First-principles data

SrCoHf2N4 in Cmcm; r²SCAN; asymptotic Curie temperature: -363 K
BiCrAsO6 in C2; r²SCAN+U; asymptotic Curie temperature: 5.9 K
Ag2FeGaO4 in P-3m1; r²SCAN+U; asymptotic Curie temperature: -24 K
GdV2O4 in C2, #5; r²SCAN; asymptotic Curie temperature: -103 K
Y2MnCrO6 in P21/c, #14; r²SCAN+U; asymptotic Curie temperature: -4.0 K
NiRhCu2 in C2/m; r²SCAN; asymptotic Curie temperature: 176 K
KNiIrCl6 in P312; r²SCAN+U+rVV10; asymptotic Curie temperature: 0.32 K
Li3CoMn2O6 in C2, #5; r²SCAN+U; asymptotic Curie temperature: 37 K